{"formula": "Ag4Hg2Sn2SOTe6", "sg": "No. 8", "xc": "DFT (PBEsol)", "unit-cell volume (32 atoms) [Å³]": 942.6}
{"formula": "KGaSnS4", "sg": "No. 82", "xc": "DFT (LDA)", "unit-cell volume [Å³]": 366.5, "number of atoms in the cell": 14, "volume per atom [Å³]": 26.18}
{"formula": "Mn4Fe8CoNi3", "sg": "I4mm", "xc": "SevenNet-l3i5 (machine-learned potential)", "unit-cell volume (Z = 2) [Å³]": 357.2}
{"formula": "CuS (copper(II) sulfide)", "sg": "No. 216", "xc": "DFT (PBEsol)", "unit-cell volume (Z = 4) [Å³]": 134.6}
{"formula": "GeSn2N4", "sg": "No. 6", "xc": "DFT (PBEsol)", "unit-cell volume (14 atoms) [Å³]": 207.9}
{"formula": "SrLi2Ni", "sg": "No. 63", "xc": "DFT (PBEsol)", "unit-cell volume [Å³]": 344.2, "number of atoms in the cell": 16}
{"formula": "Sc2GaBiO6", "sg": "Cm", "xc": "SevenNet-0 (machine-learned potential)", "unit-cell volume [Å³]": 244.3, "number of formula units Z": 2}
{"formula": "Fe17Al12Si11", "sg": "No. 123", "xc": "DFT (r2SCAN)", "unit-cell volume [Å³]": 445.6, "number of formula units Z": 1}
{"formula": "Li3Mo2AlO6", "sg": "No. 12", "xc": "PET-OMat-S (machine-learned potential)", "unit-cell volume [Å³]": 228.7, "number of atoms in the cell": 24}
{"formula": "rock-salt lanthanum monosulfide", "xc": "PET-OMAD-S (machine-learned potential)", "unit-cell volume (Z = 4) [Å³]": 197.6}
{"formula": "BiVO4", "sg": "Cmmm", "xc": "revPBE", "unit-cell volume [Å³]": 159.9, "number of atoms in the cell": 12, "volume per atom [Å³]": 13.33}
{"formula": "L12 TiRh3", "xc": "PBE+D3", "unit-cell volume (Z = 1) [Å³]": 55.16}
{"formula": "Al2Ga2GeAs2Se", "sg": "No. 5", "xc": "DFT (PBEsol)", "unit-cell volume [Å³]": 371.4, "number of atoms in the cell": 16}
{"formula": "Cd2Hg3ZnTe6", "sg": "Cm", "xc": "SevenNet-l3i5 (machine-learned potential)", "unit-cell volume [Å³]": 853.1, "number of formula units Z": 2}
{"formula": "Ac4N3", "sg": "R-3m", "xc": "DFT (r2SCAN)", "unit-cell volume (hexagonal axes, 21 atoms) [Å³]": 523.7, "volume per atom [Å³]": 24.94}
{"formula": "Au4Ag2In3", "sg": "C2/m", "xc": "DFT (PBEsol)", "unit-cell volume [Å³]": 340.9, "number of atoms in the cell": 18, "volume per atom [Å³]": 18.94}